Task: estimate the TASK result for I-Cu2Se4W.
Answer: calculated min. direct gap minus E_g (TASK mGGA) 0.18 eV